Calculated properties

crystal, space group, method, result
P1 Rh2, "Fm-3m, No. 225", PBE, unit cell volume 170.4 Å³; number of atoms in the cell 12
Mn4 O5 Zn1, "I-4, No. 82", PBE+U, unit cell volume (Z = 2) 271.6 Å³
Ir5Ni2Si2Ge2, P3m1, r²SCAN, unit cell volume (Z = 1) 153.6 Å³
C4 Hf2 Ta1 V1, "Cmmm, No. 65", PET-OMat-S (machine-learned potential), unit cell volume (16 atoms) 181.9 Å³; volume per atom 11.37 Å³